Computed values

Compound; Symmetry; Functional; Result
MgRh4In3; #139; DFT-r2SCAN; "Rh 4d PDOS per atom integrated over occupied states 8.6; DOS-weighted average of E − EF over occupied Rh 4d states -2.32 eV; In 5s PDOS per atom integrated over occupied states 1.0; DOS-weighted average of E − EF over occupied In 5s states -6.72 eV; In 5p PDOS per atom integrated over occupied states 2.1; DOS-weighted average of E − EF over occupied In 5p states -3.84 eV"
Cd(HSO4)2; #14; r2SCAN+rVV10; "O 2p PDOS per atom integrated over occupied states 4.9; oxygen 2p band centre (filled states only, valence band top at zero) -3.00 eV"
Sc4BiSbTe2; #10; r2SCAN+rVV10; "Sc 3d PDOS per atom integrated over occupied states 1.9; DOS-weighted average of E − EF over occupied Sc 3d states -2.76 eV; Bi 6s PDOS per atom integrated over occupied states 1.7; DOS-weighted average of E − EF over occupied Bi 6s states -11.64 eV; Bi 6p PDOS per atom integrated over occupied states 4.0; DOS-weighted average of E − EF over occupied Bi 6p states -3.02 eV"
AgScGeS3; #62; DFT-r2SCAN; "Ag 4d PDOS per atom integrated over occupied states 9.8; silver 4d band centre (filled states only, valence band top at zero) -3.69 eV; Sc 3d PDOS per atom integrated over occupied states 1.6; Ge 4s PDOS per atom integrated over occupied states 1.7; germanium 4s band centre (filled states only, valence band top at zero) -7.38 eV; Ge 4p PDOS per atom integrated over occupied states 2.2"
Ca2GaTaO6; #12; DFT-r2SCAN; "Ga 4s PDOS per atom integrated over occupied states 0.5; gallium 4s band centre (filled states only, valence band top at zero) -6.01 eV; Ga 4p PDOS per atom integrated over occupied states 0.7; gallium 4p band centre (filled states only, valence band top at zero) -3.83 eV; Ta 5d PDOS per atom integrated over occupied states 2.4; tantalum 5d band centre (filled states only, valence band top at zero) -3.50 eV"
Sr2AgF6; P-1; DFT-r2SCAN; "Ag 4d PDOS per atom integrated over occupied states 9.3; silver 4d band centre (filled states only, valence band top at zero) -2.11 eV; F 2p PDOS per atom integrated over occupied states 5.7; fluorine 2p band centre (filled states only, valence band top at zero) -2.34 eV"
SrIrAgGe; #129; DFT-r2SCAN; "Ge 4p PDOS per atom integrated over occupied states 3.2; DOS-weighted average of E − EF over occupied Ge 4p states -3.58 eV"
C12H16Br2CuN2O3; #2; r2SCAN+rVV10; "C 2p PDOS per atom integrated over occupied states 2.7; carbon 2p band centre (filled states only, valence band top at zero) -5.41 eV; O 2p PDOS per atom integrated over occupied states 4.8; oxygen 2p band centre (filled states only, valence band top at zero) -4.71 eV; Br 4p PDOS per atom integrated over occupied states 5.6; bromine 4p band centre (filled states only, valence band top at zero) -1.10 eV"
MnAuTe2; #166; r2SCAN+rVV10; "Te 5p PDOS per atom integrated over occupied states 4.6; DOS-weighted average of E − EF over occupied Te 5p states -3.07 eV"
FeNi4Zn5; #123; DFT-r2SCAN; "Fe 3d PDOS per atom integrated over occupied states 6.9; DOS-weighted average of E − EF over occupied Fe 3d states -2.75 eV; Ni 3d PDOS per atom integrated over occupied states 9.1; DOS-weighted average of E − EF over occupied Ni 3d states -1.73 eV; Zn 3d PDOS per atom integrated over occupied states 10; DOS-weighted average of E − EF over occupied Zn 3d states -7.45 eV"
K4Cd2PbSn; Amm2; DFT-r2SCAN; "Pb 6p PDOS per atom integrated over occupied states 3.9; lead 6p band centre (filled states only, valence band top at zero) -1.10 eV; Sn 5s PDOS per atom integrated over occupied states 1.7; tin 5s band centre (filled states only, valence band top at zero) -6.47 eV; Sn 5p PDOS per atom integrated over occupied states 3.9; tin 5p band centre (filled states only, valence band top at zero) -1.14 eV"
Eu2Pt4AlSi3; P-4m2; DFT-r2SCAN; "Eu 5d PDOS per atom integrated over occupied states 1.9; DOS-weighted average of E − EF over occupied Eu 5d states -3.43 eV; Eu 4f PDOS per atom integrated over occupied states 6.7; DOS-weighted average of E − EF over occupied Eu 4f states -0.32 eV; Pt 5d PDOS per atom integrated over occupied states 9.0; DOS-weighted average of E − EF over occupied Pt 5d states -4.16 eV"